Computed values

According to DFT-r2SCAN, AlLiP4O12 (Pbcn, orthorhombic) has a distance to the next valence band of 0.00 eV. According to r2SCAN+rVV10, AgBaI3 (C2/m, monoclinic) has a distance to the next valence band of 0.22 eV. At the DFT-r2SCAN level, PbTlRbO3 (P21/m, monoclinic) shows a distance to the next valence band of 0.06 eV. At the DFT-r2SCAN level, ZrAgLiSe3 (P21/m, monoclinic) shows a distance to the next valence band of 0.02 eV. According to r2SCAN+rVV10, C14H32I4P2Se2 (P-1, triclinic) has a distance to the next valence band of 0.46 eV. According to DFT-r2SCAN, Rb2ZrI6O18 (R-3, rhombohedral) has a distance to the next valence band of 0.16 eV. At the DFT-r2SCAN level, Mg3(BO3)2 (Pnnm) shows a distance to the next valence band of 0.00 eV. At the r2SCAN+rVV10 level, Cs2AuBr (P4/mmm) shows a distance to the next valence band of 1.33 eV. At the r2SCAN+rVV10 level, SrK2AsS4 (P1, triclinic) shows a distance to the next valence band of 0.06 eV. At the r2SCAN+rVV10 level, strontium dibromide (SrBr2) (Pnma, orthorhombic) shows a distance to the next valence band of 0.00 eV. According to DFT-r2SCAN, Mg4Ca3SrSi8O24 (P2, monoclinic) has a distance to the next valence band of 0.02 eV. At the r2SCAN+rVV10 level, C14H6BiClN2O4 (P-1, triclinic) shows a distance to the next valence band of 0.03 eV. At the r2SCAN+rVV10 level, K2SbCl5 (P21/c, monoclinic) shows a distance to the next valence band of 0.00 eV. According to DFT-r2SCAN, pyrochlore lutetium dititanate has a distance to the next valence band of 0.00 eV. According to r2SCAN+rVV10, C19H16ClNO2 (P-1) has a distance to the next valence band of 0.00 eV. At the DFT-r2SCAN level, CrLiKO4 (Pna21, orthorhombic) shows a distance to the next valence band of 0.00 eV. At the r2SCAN+rVV10 level, C16H14N4O3S (P-1, triclinic) shows a distance to the next valence band of 0.05 eV. At the r2SCAN+rVV10 level, HgAg2SCl2 (Cmc21, orthorhombic) shows a distance to the next valence band of 0.19 eV. According to DFT-r2SCAN, benitoite-type TiBaGe3O9 has a distance to the next valence band of 0.04 eV. At the DFT-r2SCAN level, GaNa2BSe4 (I-4, tetragonal) shows a distance to the next valence band of 0.66 eV. According to r2SCAN+rVV10, C16H8Br2N2 (Cc, monoclinic) has a distance to the next valence band of 0.04 eV. At the r2SCAN+rVV10 level, C18H14F2N2Si (P-1, triclinic) shows a distance to the next valence band of 0.01 eV. At the r2SCAN+rVV10 level, AuTlBr2 (C2/m, monoclinic) shows a distance to the next valence band of 0.38 eV. At the DFT-r2SCAN level, K2PdRh2O6 (C2/m) shows a distance to the next valence band of 0.19 eV.